DFT-HSE06 gives Cs2S2 [Immm] a calculated VBM–CBM gap of 2.70 eV.

r2SCAN+U predicts that tetragonal spinel Cr2CuO4 has a density of states effective mass for electrons of 5.3 m_e, an effective density of states in the conduction band at 300 K of 3.1e+20 cm^-3, an E(next same-spin CB) − E(lowest CB) of 0.29 eV, an exchange splitting between the conduction band minima of the two spin channels of 2.19 eV, a mh of 3.5 m_e and a valence-band density-of-states effective mass of 7.1 m_e.

r2SCAN+rVV10 predicts that Y4SbTe2Se [P2/m] has a number of 4d electrons per yttrium atom in filled states of 2.2, an Y 4d-band center vs. EF (occupied states) of -3.39 eV, a number of 5s electrons per antimony atom in filled states of 1.5, a Sb 5s-band center vs. EF (occupied states) of -10.20 eV, a number of 5p electrons per antimony atom in filled states of 3.9 and a Sb 5p-band center vs. EF (occupied states) of -3.23 eV.

DFT-r2SCAN gives Pa2Pu3ZrN6 [C2/m] an average Bader volume of Pa of 16.9 Å3, an average Bader volume of Pu of 19.0 Å3, an average Bader volume of Zr of 12.0 Å3 and an average Bader volume of N of 12.4 Å3.